{"compound": "trigonal InZn2Au2Ba", "space_group": "P-3m1", "method": "r2SCAN meta-GGA", "Bader partial charge averaged over Ba sites [e]": 1.32, "Bader partial charge averaged over Au sites [e]": -1.09, "Bader partial charge averaged over Zn sites [e]": 0.17, "Bader partial charge averaged over In sites [e]": 0.52}